Calculated properties

According to r²SCAN, Ca2Ni3AlSi4 (P-4m2) has a Ca 3d contribution to N(EF) in states per eV per Ca atom of 0.29, a Ni 3d contribution to N(EF) in states per eV per Ni atom of 0.44, an Al 3p contribution to N(EF) in states per eV per Al atom of 0.15 and a Si 3p contribution to N(EF) in states per eV per Si atom of 0.37. According to r2SCAN+rVV10, Ag₂HgSnTeSe₃ (Cm) has a Se 4p contribution to N(EF) in states per eV per Se atom of 0.006. According to r²SCAN, palladium gold antimonide (Pd₅AuSb) (P4/mmm) has a Pd 4d contribution to N(EF) in states per eV per Pd atom of 0.33, an Au 5d contribution to N(EF) in states per eV per Au atom of 0.25, a Sb 5s contribution to N(EF) in states per eV per Sb atom of 0.087 and a Sb 5p contribution to N(EF) in states per eV per Sb atom of 0.48. According to r²SCAN, intermetallic Y₂Pt₄AgGa₃ (P4̄m2) has an Y 4d contribution to N(EF) in states per eV per Y atom of 0.65, a Pt 5d contribution to N(EF) in states per eV per Pt atom of 0.19, an Ag 4d contribution to N(EF) in states per eV per Ag atom of 0.070, a Ga 4s contribution to N(EF) in states per eV per Ga atom of 0.063 and a Ga 4p contribution to N(EF) in states per eV per Ga atom of 0.41. According to r²SCAN, intermetallic TaV₃Ga₂ (C2/m) has a Ta 5d contribution to N(EF) in states per eV per Ta atom of 0.45, a V 3d contribution to N(EF) in states per eV per V atom of 0.75, a Ga 4s contribution to N(EF) in states per eV per Ga atom of 0.009 and a Ga 4p contribution to N(EF) in states per eV per Ga atom of 0.086. At the r²SCAN level, NiSbTe (P2₁/c) shows a Ni 3d contribution to N(EF) in states per eV per Ni atom of 0.67, a Sb 5s contribution to N(EF) in states per eV per Sb atom of 0.097, a Sb 5p contribution to N(EF) in states per eV per Sb atom of 0.38, a Te 5s contribution to N(EF) in states per eV per Te atom of 0.047 and a Te 5p contribution to N(EF) in states per eV per Te atom of 0.40. At the r2SCAN+rVV10 level, potassium scandium hafnium telluride (K₃Sc₂HfTe₆) (C2/m) shows a Sc 3d contribution to N(EF) in states per eV per Sc atom of 1.24, a Hf 5d contribution to N(EF) in states per eV per Hf atom of 1.80, a Te 5s contribution to N(EF) in states per eV per Te atom of 0.005 and a Te 5p contribution to N(EF) in states per eV per Te atom of 0.070. According to r²SCAN, intermetallic VRu₂Ir₆ (C2/m) has a V 3d contribution to N(EF) in states per eV per V atom of 0.99, a Ru 4d contribution to N(EF) in states per eV per Ru atom of 1.04 and an Ir 5d contribution to N(EF) in states per eV per Ir atom of 0.82. According to r2SCAN+U, NiPtSbO₆ (P4₂nm) has a Ni 3d contribution to N(EF) in states per eV per Ni atom of 0.16, a Pt 5d contribution to N(EF) in states per eV per Pt atom of 0.57, a Sb 5s contribution to N(EF) in states per eV per Sb atom of 0.001, a Sb 5p contribution to N(EF) in states per eV per Sb atom of 0.011 and an O 2p contribution to N(EF) in states per eV per O atom of 0.18. At the r2SCAN+rVV10 level, SbAs₃ (R3̄m) shows a Sb 5s contribution to N(EF) in states per eV per Sb atom of 0.017, a Sb 5p contribution to N(EF) in states per eV per Sb atom of 0.15, an As 4s contribution to N(EF) in states per eV per As atom of 0.022 and an As 4p contribution to N(EF) in states per eV per As atom of 0.073. At the r²SCAN level, scandium nickel palladium boride (Sc₂Ni₄Pd₂B) (P4/mmm) shows a Sc 3d contribution to N(EF) in states per eV per Sc atom of 0.25, a Ni 3d contribution to N(EF) in states per eV per Ni atom of 0.64, a Pd 4d contribution to N(EF) in states per eV per Pd atom of 0.17 and a B 2p contribution to N(EF) in states per eV per B atom of 0.60. At the r²SCAN level, intermetallic Zr₂MnAl₃ (R3̄m) shows a Zr 4d contribution to N(EF) in states per eV per Zr atom of 1.28, a Mn 3d contribution to N(EF) in states per eV per Mn atom of 0.77 and an Al 3p contribution to N(EF) in states per eV per Al atom of 0.19. According to r²SCAN, Ca2Pd4AuGa3 (P-4m2) has a Ca 3d contribution to N(EF) in states per eV per Ca atom of 0.30, a Pd 4d contribution to N(EF) in states per eV per Pd atom of 0.17, an Au 5d contribution to N(EF) in states per eV per Au atom of 0.11, a Ga 4s contribution to N(EF) in states per eV per Ga atom of 0.081 and a Ga 4p contribution to N(EF) in states per eV per Ga atom of 0.49. At the r²SCAN level, AgBiTeO₆ (P3̄1c) shows an Ag 4d contribution to N(EF) in states per eV per Ag atom of 0.58, a Bi 6s contribution to N(EF) in states per eV per Bi atom of 0.007, a Bi 6p contribution to N(EF) in states per eV per Bi atom of 0.001, a Te 5s contribution to N(EF) in states per eV per Te atom of 0.002, a Te 5p contribution to N(EF) in states per eV per Te atom of 0.002 and an O 2p contribution to N(EF) in states per eV per O atom of 0.052. At the r²SCAN level, intermetallic Sc₂Hf₂Zr (Cmcm) shows a Sc 3d contribution to N(EF) in states per eV per Sc atom of 1.18, a Hf 5d contribution to N(EF) in states per eV per Hf atom of 1.05 and a Zr 4d contribution to N(EF) in states per eV per Zr atom of 1.24. At the r²SCAN level, intermetallic La₂Ni₃Sn₅ (Ibam) shows a La 5d contribution to N(EF) in states per eV per La atom of 0.36, a La 4f contribution to N(EF) in states per eV per La atom of 0.094, a Ni 3d contribution to N(EF) in states per eV per Ni atom of 0.39, a Sn 5s contribution to N(EF) in states per eV per Sn atom of 0.041 and a Sn 5p contribution to N(EF) in states per eV per Sn atom of 0.20. According to r²SCAN, tantalum chromium germanide (Ta₂Cr₃Ge) (R3̄m) has a Ta 5d contribution to N(EF) in states per eV per Ta atom of 0.26, a Cr 3d contribution to N(EF) in states per eV per Cr atom of 0.33, a Ge 4s contribution to N(EF) in states per eV per Ge atom of 0.013 and a Ge 4p contribution to N(EF) in states per eV per Ge atom of 0.070. At the r²SCAN level, intermetallic Cr₃FePd₁₂ (P4/mmm) shows a Cr 3d contribution to N(EF) in states per eV per Cr atom of 1.55, a Fe 3d contribution to N(EF) in states per eV per Fe atom of 0.67 and a Pd 4d contribution to N(EF) in states per eV per Pd atom of 1.01. According to r²SCAN, intermetallic MgIr₂Sn (P4/mmm) has an Ir 5d contribution to N(EF) in states per eV per Ir atom of 0.78, a Sn 5s contribution to N(EF) in states per eV per Sn atom of 0.036 and a Sn 5p contribution to N(EF) in states per eV per Sn atom of 0.16. According to r²SCAN, intermetallic MoPt₁₂Al₃ (P4/mmm) has a Mo 4d contribution to N(EF) in states per eV per Mo atom of 1.01, a Pt 5d contribution to N(EF) in states per eV per Pt atom of 0.56 and an Al 3p contribution to N(EF) in states per eV per Al atom of 0.072. According to r²SCAN, intermetallic Co₂Pd₆Cu (P6̄m2) has a Co 3d contribution to N(EF) in states per eV per Co atom of 1.27, a Pd 4d contribution to N(EF) in states per eV per Pd atom of 0.65 and a Cu 3d contribution to N(EF) in states per eV per Cu atom of 0.16. At the r2SCAN+rVV10 level, AuRuTe4 (P2/m) shows an Au 5d contribution to N(EF) in states per eV per Au atom of 0.047, a Ru 4d contribution to N(EF) in states per eV per Ru atom of 0.77, a Te 5s contribution to N(EF) in states per eV per Te atom of 0.011 and a Te 5p contribution to N(EF) in states per eV per Te atom of 0.34. According to r2SCAN+U+rVV10, TlV2Cl8 (C2/m) has a Tl 6s contribution to N(EF) in states per eV per Tl atom of 0.046, a Tl 6p contribution to N(EF) in states per eV per Tl atom of 0.073, a V 3d contribution to N(EF) in states per eV per V atom of 1.65 and a Cl 3p contribution to N(EF) in states per eV per Cl atom of 0.21. At the r²SCAN level, lithium europium germanide (LiEu₂Ge₃) (Pnnm) shows a Eu 5d contribution to N(EF) in states per eV per Eu atom of 0.31, a Eu 4f contribution to N(EF) in states per eV per Eu atom of 1.23, a Ge 4s contribution to N(EF) in states per eV per Ge atom of 0.005 and a Ge 4p contribution to N(EF) in states per eV per Ge atom of 0.18. According to r²SCAN, intermetallic Ba₃Sr₄Ag (P4/mmm) has a Ba 5d contribution to N(EF) in states per eV per Ba atom of 0.43, a Sr 4d contribution to N(EF) in states per eV per Sr atom of 0.52 and an Ag 4d contribution to N(EF) in states per eV per Ag atom of 0.027. At the r²SCAN level, La5Au2Zn (I4/mcm) shows a La 5d contribution to N(EF) in states per eV per La atom of 1.14, a La 4f contribution to N(EF) in states per eV per La atom of 0.13, an Au 5d contribution to N(EF) in states per eV per Au atom of 0.11 and a Zn 3d contribution to N(EF) in states per eV per Zn atom of 0.014. According to r²SCAN, Y3Au7Si4 (C2/m) has an Y 4d contribution to N(EF) in states per eV per Y atom of 0.53, an Au 5d contribution to N(EF) in states per eV per Au atom of 0.079 and a Si 3p contribution to N(EF) in states per eV per Si atom of 0.26. According to r²SCAN, NdNiAl (P-62m) has a Nd 5d contribution to N(EF) in states per eV per Nd atom of 0.76, a Ni 3d contribution to N(EF) in states per eV per Ni atom of 0.49 and an Al 3p contribution to N(EF) in states per eV per Al atom of 0.66. At the r²SCAN level, intermetallic Ca₃Ga₅Al₆ (Pmmn) shows a Ca 3d contribution to N(EF) in states per eV per Ca atom of 0.24, a Ga 4s contribution to N(EF) in states per eV per Ga atom of 0.040, a Ga 4p contribution to N(EF) in states per eV per Ga atom of 0.26 and an Al 3p contribution to N(EF) in states per eV per Al atom of 0.18. According to r2SCAN+rVV10, barium magnesium antimonide (BaMgSb₂) (I4/mmm) has a Ba 5d contribution to N(EF) in states per eV per Ba atom of 0.23, a Sb 5s contribution to N(EF) in states per eV per Sb atom of 0.007 and a Sb 5p contribution to N(EF) in states per eV per Sb atom of 0.20. According to r²SCAN, intermetallic CoPt₂ (P3̄m1) has a Co 3d contribution to N(EF) in states per eV per Co atom of 1.24 and a Pt 5d contribution to N(EF) in states per eV per Pt atom of 0.52. According to r²SCAN, zirconium copper antimonide (Zr₂CuSb₃) (P4̄m2) has a Zr 4d contribution to N(EF) in states per eV per Zr atom of 0.78, a Cu 3d contribution to N(EF) in states per eV per Cu atom of 0.13, a Sb 5s contribution to N(EF) in states per eV per Sb atom of 0.007 and a Sb 5p contribution to N(EF) in states per eV per Sb atom of 0.22.